First-principles data

FeK4P2S8 (P-1, triclinic) by r2SCAN+rVV10 => electrons per atom (filled shells, K 3p) 6.0, band centre from the valence band top (filled shells, K 3p) -13.73 eV, electrons per atom (filled shells, Fe 3d) 6.6, band centre from the valence band top (filled shells, Fe 3d) -1.54 eV, electrons per atom (filled shells, P 3p) 2.8, electrons per atom (filled shells, S 3p) 4.8
IrNaCs3O4 (C2/c, monoclinic) by r2SCAN => electrons per atom (filled shells, Cs 5p) 5.9, band centre from the valence band top (filled shells, Cs 5p) -8.91 eV, electrons per atom (filled shells, Ir 5d) 6.7, band centre from the valence band top (filled shells, Ir 5d) -3.70 eV, electrons per atom (filled shells, O 2p) 5.1, band centre from the valence band top (filled shells, O 2p) -2.85 eV
InTi2 (I4/mmm, tetragonal) by r2SCAN => electrons per atom (filled shells, Ti 3d) 2.9, band centre from the Fermi level (filled shells, Ti 3d) -1.15 eV, electrons per atom (filled shells, In 5s) 1.2, band centre from the Fermi level (filled shells, In 5s) -6.05 eV, electrons per atom (filled shells, In 5p) 2.6, band centre from the Fermi level (filled shells, In 5p) -2.61 eV
C18H15BrO3 (P21, monoclinic) by r2SCAN+rVV10 => electrons per atom (filled shells, C 2p) 2.7, band centre from the valence band top (filled shells, C 2p) -5.17 eV, electrons per atom (filled shells, H 1s) 0.7, band centre from the valence band top (filled shells, H 1s) -5.84 eV, electrons per atom (filled shells, O 2p) 4.2, band centre from the valence band top (filled shells, O 2p) -4.81 eV
Zr3Co7Ni2 (R-3m) by r2SCAN => electrons per atom (filled shells, Zr 4d) 3.2, band centre from the Fermi level (filled shells, Zr 4d) -2.66 eV, electrons per atom (filled shells, Co 3d) 7.8, band centre from the Fermi level (filled shells, Co 3d) -2.58 eV, electrons per atom (filled shells, Ni 3d) 8.8, band centre from the Fermi level (filled shells, Ni 3d) -2.10 eV
AgBSe2 (P21) by r2SCAN+rVV10 => electrons per atom (filled shells, Ag 4d) 9.8, band centre from the valence band top (filled shells, Ag 4d) -3.88 eV, electrons per atom (filled shells, B 2p) 2.3, electrons per atom (filled shells, Se 4p) 4.3, band centre from the valence band top (filled shells, Se 4p) -3.02 eV
SrNi (Cmcm) by r2SCAN => electrons per atom (filled shells, Ni 3d) 9.1, band centre from the Fermi level (filled shells, Ni 3d) -1.56 eV
enargite-type Cu3PS4 by r2SCAN => electrons per atom (filled shells, Cu 3d) 9.7, band centre from the valence band top (filled shells, Cu 3d) -2.15 eV, electrons per atom (filled shells, P 3p) 2.8, electrons per atom (filled shells, S 3p) 4.7, band centre from the valence band top (filled shells, S 3p) -4.57 eV
Tl3LiSb2Se6 (C2/m, monoclinic) by r2SCAN+rVV10 => electrons per atom (filled shells, Se 4p) 4.5, band centre from the Fermi level (filled shells, Se 4p) -2.53 eV
Ga3Rh4MgY2 (P-4m2, tetragonal) by r2SCAN => electrons per atom (filled shells, Y 4d) 1.8, band centre from the Fermi level (filled shells, Y 4d) -2.61 eV, electrons per atom (filled shells, Rh 4d) 8.5, band centre from the Fermi level (filled shells, Rh 4d) -2.45 eV, electrons per atom (filled shells, Ga 4s) 1.2, band centre from the Fermi level (filled shells, Ga 4s) -7.05 eV
NiFeMo2 (P4/mmm, tetragonal) by r2SCAN => electrons per atom (filled shells, Mo 4d) 5.4, band centre from the Fermi level (filled shells, Mo 4d) -2.82 eV, electrons per atom (filled shells, Fe 3d) 6.7, band centre from the Fermi level (filled shells, Fe 3d) -2.61 eV, electrons per atom (filled shells, Ni 3d) 8.7, band centre from the Fermi level (filled shells, Ni 3d) -2.27 eV
Cu3FeP4O16 (Pm, monoclinic) by r2SCAN+U => electrons per atom (filled shells, Cu 3d) 9.1, band centre from the Fermi level (filled shells, Cu 3d) -3.85 eV, electrons per atom (filled shells, Fe 3d) 5.6, band centre from the Fermi level (filled shells, Fe 3d) -5.97 eV, electrons per atom (filled shells, P 3p) 1.0, band centre from the Fermi level (filled shells, P 3p) -5.23 eV
ZnCuIr2Ba4 (P-6m2, hexagonal) by r2SCAN+rVV10 => electrons per atom (filled shells, Zn 3d) 10, band centre from the Fermi level (filled shells, Zn 3d) -7.37 eV
CrMnCdS4 (Imma, orthorhombic) by r2SCAN => electrons per atom (filled shells, S 3p) 4.9, band centre from the Fermi level (filled shells, S 3p) -3.41 eV
C13H8BrN3O (P-1, triclinic) by r2SCAN+rVV10 => electrons per atom (filled shells, N 2p) 3.6, band centre from the valence band top (filled shells, N 2p) -4.59 eV, electrons per atom (filled shells, Br 4p) 4.8, band centre from the valence band top (filled shells, Br 4p) -3.37 eV
Pt2Rh (Cmcm, orthorhombic) by r2SCAN => electrons per atom (filled shells, Rh 4d) 8.2, band centre from the Fermi level (filled shells, Rh 4d) -2.77 eV, electrons per atom (filled shells, Pt 5d) 8.9, band centre from the Fermi level (filled shells, Pt 5d) -3.60 eV